Simulation summary

Formula, Symmetry, System, Functional, ΔE_ads of undissociated NH3 at the RPBE level [eV]
CrTa3Se6, P6322, (0001) surface, RPBE, -1.00